DFT results

HfS (hafnium monosulfide) (#186)
functional: MS1
volume per atom: 20.5 Å³/atom

NH4GaF4 (ammonium tetrafluorogallate) (#140), holes in the valence band
functional: r²SCAN with spin–orbit coupling
remark: The holes are so heavy that they may hop rather than move in bands, which the calculation assumes
900 K Seebeck coefficient when doped to 1e+18 carriers per cubic centimeter: 909 μV/K
900 K Seebeck coefficient when doped to 1e+19 carriers per cubic centimeter: 710 μV/K
900 K Seebeck coefficient when doped to 1e+20 carriers per cubic centimeter: 512 μV/K
900 K Seebeck coefficient when doped to 1e+21 carriers per cubic centimeter: 314 μV/K

KTlAg2Cl6 (R3)
functional: r²SCAN+rVV10 shifted to the HSE06 gap
theoretical E_onset − E_g: 0.22 eV
threshold energy for direct absorption of 10 per micrometer: 2.56 eV
direct optical absorption coefficient α at λ = 589 nm: 0.85 per μm
ideal solar cell efficiency η (thickness L = 0.5 μm, direct absorption): 18.5 %

ordered Mg0.25Cd0.25Zn0.5S (#121)
functional: r2SCAN
lowest zone-center optical phonon frequency (negative if imaginary): 76.56 1/cm
directionally averaged lattice thermal conductivity κ_L at 300 K: 11.34 W/mK
κ_ph(300 K) perpendicular to the c axis: 11.55 W/mK
c-axis lattice thermal conductivity at 300 K: 10.91 W/mK
direction-averaged lattice contribution to the thermal conductivity at 300 K with every element isotopically pure: 11.78 W/mK

BrCs2I3Sn (#71)
functional: r²SCAN+D3(BJ)
harmonic mean of the directional hole effective masses: 0.142 m0

GaNiO4Zn (#15)
functional: r²SCAN+U
shear modulus: 78.3 GPa
elastic modulus (E): 207 GPa
Poisson's ratio: 0.32
mass per unit volume: 6.06 g/cm^3
K: 191 GPa
A^U: 0.71

Zr3Tl2B4 (P-6m2)
functional: r2SCAN
magnetic moment: 0.00 μ_B/atom

IrNb2O8Ru (#44), under biaxial strain of +0.5% in the (001) plane
functional: PBEsol+DMFT
theoretical band gap: 0.32 eV

Fe2W (#227)
functional: r2SCAN
W 5d projected DOS at the Fermi level (states/eV per W atom): 1.10
Fe 3d projected DOS at the Fermi level (states/eV per Fe atom): 0.76

ordered V3Ge0.5Si0.5 (#200)
functional: r2SCAN
mean Bader charge on vanadium atoms: 0.48 e
mean Bader charge on germanium atoms: -1.44 e
mean Bader charge on silicon atoms: -1.44 e

KBiS2(11-20) on Ag2SiO3(001)
functional: r²SCAN+rVV10
work of separation: 1.16 J/m^2
shortest film–substrate distance: 2.15 Å
interfacial dipole energy: -1.23 eV

Mn2O5W (#15)
functional: r²SCAN+U
abs(m_spin) on Mn (SOC): 4.07 μB

CdPo (cadmium polonide) (#216), negative charge carriers (e⁻)
functional: HSE06 with spin–orbit coupling
peak relaxation-time-normalized power factor at 300 K: 0.89 ×10¹⁰ W/(m K² s)
peak relaxation-time-normalized power factor at 600 K: 2.5 ×10¹⁰ W/(m K² s)
peak relaxation-time-normalized power factor at 900 K: 5.1 ×10¹⁰ W/(m K² s)

AuCu6Si (#187)
functional: r2SCAN
volume per atom: 12.4 Å³/atom

ordered BeS0.5Se0.5 (#122), uniaxially strained by -0.8% along [100]
functional: PET-OMAD-S+D3(BJ) (machine-learned potential)
directionally averaged lattice thermal conductivity κ_L at 300 K: 68.10 W/mK
κ_ph(300 K) perpendicular to the c axis: 67.63 W/mK
c-axis lattice thermal conductivity at 300 K: 69.04 W/mK
direction-averaged lattice contribution to the thermal conductivity at 300 K with every element isotopically pure: 89.49 W/mK

Pd3AuTe6 (R3)
functional: r²SCAN+rVV10
ħω_p: 3.57 eV
r.m.s. Fermi speed: 4.98 ×10⁵ m/s
electrical resistivity times electron MFP: 20.7 ×10⁻¹⁶ Ω m²
lowest Drude plasma frequency: 3.42 eV
maximum plasma frequency: 3.64 eV
ρ × λ (best axis): 19.8 ×10⁻¹⁶ Ω m²

ordered Ge0.0625Si0.9375 (#1)
functional: r2SCAN
electron effective mass along a direction 8° from the reciprocal axis c*: 0.30 m0
m_e* perpendicular to that axis: 0.26 m0

O24P6Ti3W (#146), substitutional Al impurity at the Ti site, site 3a: 0 0 0
functional: r²SCAN with HSE06 band edges
remark: further charges may be stable
300 K emission peak width (FWHM) for capture of a CBM electron by the 0 charge state: 0.79 eV

BaSrCuMgO2SeF (P4/nmm)
functional: HSE06+D3
volume per atom: 15.8 Å³/atom

MnSc2Se4 (#12)
functional: r2SCAN
rms displacement of Mn along the a axis at 298 K: 0.108 Å
b-axis RMS displacement of Mn at 298 K: 0.120 Å
rms displacement of Mn along c at 298 K: 0.120 Å
rms displacement of Sc along the a axis at 298 K: 0.095 Å
b-axis RMS displacement of Sc at 298 K: 0.089 Å
rms displacement of Sc along c at 298 K: 0.089 Å

Mg2ScZn (#63)
functional: r2SCAN
spectral reflectance R(λ) at 450 nm: 51 %
spectral reflectance R(λ) at 550 nm: 59 %
spectral reflectance R(λ) at 633 nm: 60 %
spectral reflectance R(λ) at 650 nm: 62 %

Na2(C3H6O4SCl)2·H2O (#15)
functional: HSE06
theoretical band gap: 6.66 eV

(100) CoRhSi2Sr surface (#119), film 6.0 angstroms in thickness
functional: HSE06
theoretical band gap: 0.00 eV

PbFe(BO3)2 (R-3)
functional: r²SCAN+U
EFG tensor eigenvalue V_zz for Pb: -7.74 ×10²¹ V/m²
EFG asymmetry (Pb): 0.00
EFG tensor eigenvalue V_zz for Fe: -0.61 ×10²¹ V/m²
EFG asymmetry (Fe): 0.00
EFG tensor eigenvalue V_zz for B: 2.71 ×10²¹ V/m²
EFG asymmetry (B): 0.00